Simulation summary

Formula & Space group & Functional & Remark & Result \\
\hline
La2NiVO6 & R-3 & CHGNet 0.3.0 (machine-learned potential) & not the ground state & unit cell volume (hexagonal axes, 30 atoms) 366.0 Å³ \\
Zn2HfPbO6 & R3 & SevenNet-0 (machine-learned potential) & - & unit cell volume (hexagonal axes, 30 atoms) 369.7 Å³; volume per atom 12.32 Å³ \\
Pd4Pt5Zn2 & C2/m & r2SCAN & - & unit cell volume (22 atoms) 324.9 Å³ \\
PbZnSSe & P4/mmm & r2SCAN & - & unit cell volume 92.18 Å³; number of formula units Z 1 \\
ZnAlSbSe & R3m & vdW-DF3-opt2 & - & unit cell volume (hexagonal axes, 12 atoms) 315.4 Å³; volume per atom 26.29 Å³ \\
ordered Mg0.2Zn0.8Se0.6Te0.4 & R3m & B3LYP & - & unit cell volume (hexagonal axes) 817.9 Å³; number of atoms in the cell 30 \\
Te2P2Se & R-3m & rev-vdW-DF2 & - & unit cell volume (hexagonal axes) 364.2 Å³; number of formula units Z 3 \\
NaBaZrTaO6 & F-43m & LDA & - & unit cell volume (40 atoms) 532.9 Å³; volume per atom 13.32 Å³ \\